Computed values

formula, symmetry, case, experiment, method, result
SrNiPd4Sb3, #63, -, -, DFT (r2SCAN), theoretical density 8.43 g/cm³; decomposition energy (negative if stable) 35 meV atom⁻¹; cohesive energy 3.96 eV per atom; electronic DOS g(EF) 0.41 per eV per atom
AgRuF6, #132, -, -, DFT (r2SCAN), theoretical density 4.85 g/cm³; decomposition energy (negative if stable) 7 meV atom⁻¹; cohesive energy 3.65 eV per atom
Na3TlF6, C2/m, -, -, DFT (r2SCAN), theoretical density 4.15 g/cm³; decomposition energy (negative if stable) 51 meV atom⁻¹; cohesive energy 3.62 eV per atom
NaTaP2, #166, -, -, DFT (r2SCAN), theoretical density 5.750 g/cm³; mean NN distance 2.622 Å; lattice constant a 3.531 Å; c-axis length 21.33 Å; ⟨d⟩ from the P site to its 3 NNs 2.530 Å
Sc5Si3, #193, -, density 3.299 g/cm³ (X-ray), DFT (r2SCAN), theoretical density 3.27 g/cm³; decomposition energy (negative if stable) -90 meV atom⁻¹; cohesive energy 5.08 eV per atom; electronic DOS g(EF) 0.60 per eV per atom
Sn4Sb4Te3, #166, NM calculation, -, r²SCAN+rVV10, theoretical density 6.77 g/cm³; cohesive energy 3.06 eV per atom; electronic DOS g(EF) 0.488 per eV per atom
Y2Hf5O13, #5, -, -, DFT (PBE), theoretical density 8.65 g/cm³; decomposition energy (negative if stable) 50 meV atom⁻¹; cohesive energy 7.51 eV per atom
PtAuSnGe7, P1, -, -, DFT (PBEsol), theoretical density 8.990 g/cm³; mean NN distance 2.615 Å; lattice constant a 5.927 Å; lattice parameter b 6.010 Å; c-axis length 6.062 Å; average nearest-neighbor distance around Sn (CN = 4) 2.790 Å
LiCuBe, #74, -, -, DFT (r2SCAN), theoretical density 3.82 g/cm³; cohesive energy 3.09 eV per atom; electronic DOS g(EF) 0.27 per eV per atom
Na2Cr2O7, #12, -, "Na2Cr2O7 (P-1): density 2.52 g/cm³ (286 K), cohesive energy 4730.6 kJ/mol (enthalpy of atomisation at 298.15 K)", DFT (r2SCAN), theoretical density 2.71 g/cm³; decomposition energy (negative if stable) -21 meV atom⁻¹; cohesive energy 4.59 eV per atom
CsLiPt, #194, -, -, r²SCAN+rVV10, theoretical density 6.67 g/cm³; decomposition energy (negative if stable) 298 meV atom⁻¹; cohesive energy 2.94 eV per atom
Mn3Fe8AlS16, #10, -, -, DFT (r2SCAN), theoretical density 3.84 g/cm³; decomposition energy (negative if stable) 3 meV atom⁻¹; cohesive energy 4.23 eV per atom; electronic DOS g(EF) 0.28 per eV per atom
Na2Ag4Se2S, #187, -, -, DFT (r2SCAN), theoretical density 5.54 g/cm³; cohesive energy 2.92 eV per atom
La5Nb3N10, P4mm, -, -, DFT (r2SCAN), theoretical density 6.66 g/cm³; decomposition energy (negative if stable) 24 meV atom⁻¹; cohesive energy 6.32 eV per atom; electronic DOS g(EF) 0.01 per eV per atom
LiOs7Pd2, P-6m2, -, -, DFT (PBE), theoretical density 17.93 g/cm³; decomposition energy (negative if stable) 66 meV atom⁻¹; cohesive energy 6.82 eV per atom; electronic DOS g(EF) 0.63 per eV per atom
LuRu3Si2, #191, NM calculation, -, DFT (r2SCAN), theoretical density 9.45 g/cm³; cohesive energy 6.08 eV per atom; electronic DOS g(EF) 0.874 per eV per atom
CoZnGa2, #113, -, -, DFT (PBE), theoretical density 6.88 g/cm³; decomposition energy (negative if stable) 11 meV atom⁻¹; cohesive energy 3.06 eV per atom
PtTeS, P3m1, -, -, r²SCAN+rVV10, theoretical density 9.37 g/cm³; decomposition energy (negative if stable) 54 meV atom⁻¹; cohesive energy 4.28 eV per atom; electronic DOS g(EF) 0.22 per eV per atom
ThAlGeSi, #63, -, -, DFT (r2SCAN), theoretical density 7.47 g/cm³; cohesive energy 4.95 eV per atom; electronic DOS g(EF) 0.49 per eV per atom
AlBO3, #14, -, -, DFT (r2SCAN), theoretical density 3.69 g/cm³; decomposition energy (negative if stable) 41 meV atom⁻¹; cohesive energy 6.58 eV per atom
Fe3GeTe2, #194, -, "density 7.3 g/cm³ (hexagonal, calculated from X-ray cell)", DFT (PBE), theoretical density 6.75 g/cm³; decomposition energy (negative if stable) 21 meV atom⁻¹; cohesive energy 4.01 eV per atom; electronic DOS g(EF) 0.54 per eV per atom
Be3P2, #137, -, "Be3P2 (bixbyite, Ia-3): density 2.26 g/cm³", DFT (r2SCAN), theoretical density 2.24 g/cm³; decomposition energy (negative if stable) -86 meV atom⁻¹; cohesive energy 3.96 eV per atom
CsMn4AlAs4, #119, -, -, r²SCAN+rVV10, theoretical density 4.91 g/cm³; decomposition energy (negative if stable) 73 meV atom⁻¹; cohesive energy 3.57 eV per atom
KIO3, R3c, -, KIO3 (P1): density 3.89 g/cm³ (298 K), DFT (r2SCAN), theoretical density 4.01 g/cm³; decomposition energy (negative if stable) -91 meV atom⁻¹; cohesive energy 3.13 eV per atom
KAuSe2, #47, -, -, DFT (r2SCAN), theoretical density 5.44 g/cm³; decomposition energy (negative if stable) 50 meV atom⁻¹; cohesive energy 2.99 eV per atom
UNiSb2, #129, -, -, r²SCAN+rVV10, theoretical density 10.23 g/cm³; decomposition energy (negative if stable) 23 meV atom⁻¹; cohesive energy 4.65 eV per atom; electronic DOS g(EF) 0.68 per eV per atom
K7Mn7Sb3O18, #2, -, -, r²SCAN+U, theoretical density 4.55 g/cm³; decomposition energy (negative if stable) 38 meV atom⁻¹
half-Heusler ZrCoSb, -, -, -, r²SCAN+rVV10, theoretical density 8.17 g/cm³; decomposition energy (negative if stable) -219 meV atom⁻¹; cohesive energy 5.37 eV per atom
Pb2CdI6, #162, -, -, r²SCAN+rVV10, theoretical density 5.85 g/cm³; decomposition energy (negative if stable) 11 meV atom⁻¹; cohesive energy 2.52 eV per atom
NaFeS2, #1, -, -, DFT (r2SCAN), theoretical density 2.66 g/cm³; decomposition energy (negative if stable) 65 meV atom⁻¹; cohesive energy 3.75 eV per atom
Na2O, Fm-3m, -, "density 2.36 g/cm³, cohesive energy 3.03 eV per atom (heats of formation)", DFT (r2SCAN), theoretical density 2.48 g/cm³; decomposition energy (negative if stable) -383 meV atom⁻¹; cohesive energy 3.02 eV per atom
Li3ScO3, #8, -, -, DFT (r2SCAN), theoretical density 2.89 g/cm³; cohesive energy 5.14 eV per atom